First-principles data

Calculations on PdAs2S4 (#14) with PET-MAD, harmonic, on a structure that the potential relaxed and DFT didn't yield an upper edge divided by lower edge of the lowest-frequency gap in the phonon spectrum computed with a machine-learning force field (1 without a gap) of 1.41, a vibrational zero-point energy calculated with a machine learning force field of 39.1 meV/atom and a vibrational entropy at 298 K from a machine-learning potential of 216.3 J/(mol K).